r2SCAN gives Ag2CuSn (I-4m2, No. 119) a lowest optical phonon frequency at Γ (imaginary shown as negative) of 83.38 1/cm.